First-principles data

DFT-PBEsol predicts that Al2Co (space group P-3m1) has a volume of the unit cell (3 atoms) of 39.96 Å³ and a volume per atom of 13.32 Å³.
DFT-r2SCAN predicts that In2MnTi2S6 (space group C2/m) has a volume of the unit cell of 475.1 Å³ and a number of atoms in the cell of 22.
DFT-r2SCAN predicts that Li3InV2O8 (space group R3) has a unit-cell volume (hexagonal axes) of 1680 Å³ and a number of formula units Z of 9.
DFT (LDA) predicts that BaSr2CaO4 (space group Cmmm) has a cell volume V (16 atoms) of 263.2 Å³ and a volume per atom of 16.45 Å³.
BEEF-vdW predicts that Tl2Pb2S3 (space group C2/m) has a unit cell volume (14 atoms) of 443.6 Å³.
PBE+D3(BJ) gives Fe2SeTe (space group P4/nmm) a unit cell volume of 151.2 Å³ and a number of atoms in the cell of 8.
r²SCAN+rVV10 predicts that Y7Pt2Se2 (space group Imm2) has a cell volume V of 555.9 Å³, a number of atoms in the cell of 22 and a volume per atom of 25.27 Å³.
r²SCAN+rVV10 gives LiSrLuTe3 (space group Cmcm) a volume of the unit cell of 709.0 Å³, a number of atoms in the cell of 24 and a volume per atom of 29.54 Å³.
BEEF-vdW predicts that LaRh (space group Cmcm) has a volume of the unit cell (8 atoms) of 195.3 Å³ and a volume per atom of 24.41 Å³.
r²SCAN+D3 gives Cs2PtH6 (space group Fm-3m) a unit-cell volume of 703.1 Å³ and a number of atoms in the cell of 36.
PET-MAD-S 1.6 (machine-learned potential) gives Sc8Ag3AuHg2Al2 (space group Cm) a cell volume V of 647.9 Å³ and a number of formula units Z of 2.
TPSS gives BaPbAsBr (space group Pmm2) a unit-cell volume of 192.6 Å³ and a number of formula units Z of 1.
rev-vdW-DF2 gives SnWSe4 (space group P2/m) a volume of the conventional unit cell (6 atoms) of 143.9 Å³ and a volume per atom of 23.98 Å³.
PET-OMat-S (machine-learned potential) predicts that Mn4H5 (space group P-42m) has a unit-cell volume of 68.53 Å³ and a number of atoms in the cell of 9.
PET-OMat-S (machine-learned potential) gives platinum disulfide (space group Pnnm) a cell volume V (Z = 2) of 109.0 Å³.
PET-OMAD-S+D3(BJ) (machine-learned potential) gives PbHg2MgTe4 (space group R3m) a unit-cell volume (hexagonal axes, Z = 3) of 854.0 Å³.
PET-OMAD-S (machine-learned potential) predicts that B2 LuHg has a cell volume (Z = 1) of 46.29 Å³.
DFT-r2SCAN gives Na6Ti7O14 (space group R-3) a unit cell volume (hexagonal axes, 81 atoms) of 884.5 Å³.
PET-OMat-S (machine-learned potential) gives MgLaFe2Sb2 (space group P-3m1) a unit cell volume of 123.3 Å³, a number of atoms in the cell of 6 and a volume per atom of 20.56 Å³.
DFT-r2SCAN predicts that Nb6Cr5Mn (space group Immm) has a unit cell volume (24 atoms) of 355.7 Å³.
rVV10 gives orthorhombic calcium chloride (space group Pnnm) a volume of the unit cell (6 atoms) of 165.1 Å³.
DFT-PBEsol gives Rb3LuBr6 (space group R-3) a unit cell volume (hexagonal axes, 30 atoms) of 1176 Å³.
DFT-r2SCAN gives TiTa8 (space group I4/mmm) a volume of the conventional unit cell of 322.9 Å³, a number of atoms in the cell of 18 and a volume per atom of 17.94 Å³.
DFT-r2SCAN gives SrPdO3 (space group Pbca) a unit-cell volume (40 atoms) of 544.0 Å³.
PBE+D3 gives selenium (space group P3121) a unit cell volume of 79.88 Å³ and a number of atoms in the cell of 3.
r²SCAN+rVV10 gives CsNaPdAs2 (space group Cmcm) a cell volume (Z = 4) of 532.8 Å³.
rev-vdW-DF2 predicts that SnWTe4 (space group P-6m2) has a cell volume (6 atoms) of 169.7 Å³.
DFT-PBE gives NiSnSb2 (space group R3m) a unit cell volume (hexagonal axes, Z = 3) of 354.9 Å³.
PET-OMat-S (machine-learned potential) gives CsKC2 (space group Pnma) a volume of the conventional unit cell of 451.3 Å³ and a number of formula units Z of 4.
DFT-r2SCAN gives LaMoO3 (space group Pnma) a cell volume V of 264.2 Å³, a number of formula units Z of 4 and a volume per atom of 13.21 Å³.
AM05 gives InAsO4 (space group Cmcm) a cell volume V of 321.3 Å³ and a number of formula units Z of 4.
PET-OMat-S (machine-learned potential) gives t-zirconium dioxide a volume of the unit cell of 69.35 Å³ and a number of atoms in the cell of 6.